- HfV2MoO10 [Pc]: r²SCAN+rVV10 cell volume 448.3 Å³, number of atoms in the cell 28
- K<sub>5</sub>AuCl<sub>4</sub> [C2/m]: r2SCAN cell volume 645.8 Å³, number of atoms in the cell 20
- Rb<sub>2</sub>MgPaSe<sub>4</sub> [P2/m]: r²SCAN+rVV10 cell volume 237.5 Å³, number of formula units Z 1
- FeAl2 [Fm-3m]: r2SCAN cell volume (12 atoms) 194.3 Å³, volume per atom 16.19 Å³
- LaLuAsBi [R3m]: MACE-MPA-0 (machine-learned potential) cell volume (hexagonal axes, 12 atoms) 355.0 Å³
- M'-YTaO<sub>4</sub> [P2/c]: PBEsol cell volume 145.3 Å³, number of atoms in the cell 12
- RbPbBr<sub>3</sub> [Cmcm]: r²SCAN+rVV10 cell volume 707.8 Å³, number of atoms in the cell 20
- Mn<sub>2</sub>Ge [P6<sub>3</sub>/mmc]: PBEsol cell volume 72.79 Å³, number of formula units Z 2
- Mg<sub>2</sub>ScCr<sub>3</sub>Se<sub>8</sub> [R-3m]: r2SCAN cell volume (hexagonal axes, 42 atoms) 954.7 Å³, volume per atom 22.73 Å³
- CsPaSe<sub>3</sub> [P6<sub>3</sub>/mmc]: HSEsol cell volume 701.0 Å³, number of atoms in the cell 20, volume per atom 35.05 Å³
- K<sub>2</sub>FeGe<sub>3</sub>Se<sub>8</sub> [P2<sub>1</sub>]: PBE+D3 (remark: D3 may have made this false) cell volume (Z = 4) 1544 Å³
- Rb<sub>3</sub>Dy<sub>3</sub>HfS<sub>8</sub> [R-3m]: r²SCAN+rVV10 cell volume (hexagonal axes, 45 atoms) 1246 Å³
- Fe4Co3Ni [Pmmm]: MEAM (force field) cell volume 93.07 Å³, number of atoms in the cell 8
- AlGa2P2As [Imm2]: PBE cell volume 260.9 Å³, number of atoms in the cell 12, volume per atom 21.74 Å³
- perovskite BaZrS3 [Pnma]: HSEsol cell volume 474.4 Å³, number of formula units Z 4, volume per atom 23.72 Å³
- W<sub>2</sub>SeTe<sub>3</sub> [C2/m]: rev-vdW-DF2 cell volume 582.7 Å³, number of atoms in the cell 24
- Mo<sub>2</sub>SiO<sub>5</sub> [I4<sub>1</sub>/amd]: HSE06 cell volume (32 atoms) 393.3 Å³
- COS [R3m]: HSE06+D3 cell volume (hexagonal axes, 9 atoms) 206.0 Å³
- Rb<sub>2</sub>MgCrF<sub>6</sub> [P4/mbm]: r²SCAN+U cell volume (20 atoms) 285.0 Å³
- Ni<sub>6</sub>HgSn [R-3m]: PBEsol cell volume (hexagonal axes) 301.4 Å³, number of formula units Z 3, volume per atom 12.56 Å³
- Bi2Hg3S2Cl8 [C2/m]: BLYP cell volume 933.0 Å³, number of formula units Z 2
- double perovskite Sr<sub>2</sub>MgWO<sub>6</sub> [I4/m]: MACE-MPA-0 (machine-learned potential) cell volume 259.0 Å³, number of atoms in the cell 20
- Pb2CoTaO6 [Fm-3m]: r2SCAN cell volume (40 atoms) 478.8 Å³
- B2 CoAl [Pm-3m]: r2SCAN cell volume 22.46 Å³, number of formula units Z 1, volume per atom 11.23 Å³
- CaIn<sub>2</sub>Te [I4/mmm]: PBEsol cell volume (8 atoms) 221.6 Å³
- Cd<sub>4</sub>MgS<sub>5</sub> [R3m]: PET-OMat-S (machine-learned potential) cell volume (hexagonal axes) 766.0 Å³, number of atoms in the cell 30
- Ni2Ga2Sn [P-3m1]: PBEsol cell volume (5 atoms) 75.48 Å³, volume per atom 15.10 Å³
- C14H10Br2CoN2S2 [P2/c]: r²SCAN+rVV10 cell volume (62 atoms) 750.8 Å³
- SrOF [C2/m]: r²SCAN+D3(BJ) cell volume 186.4 Å³, number of atoms in the cell 12
- Na<sub>2</sub>CuF<sub>4</sub> [P2<sub>1</sub>/c]: PBE+D3(BJ) cell volume 173.3 Å³, number of atoms in the cell 14
- VTiMoS6 [P3m1]: rVV10 cell volume 167.2 Å³, number of atoms in the cell 9
- Fe<sub>6</sub>SnPb<sub>2</sub>Si<sub>3</sub> [P3m1]: PBE cell volume 186.9 Å³, number of atoms in the cell 12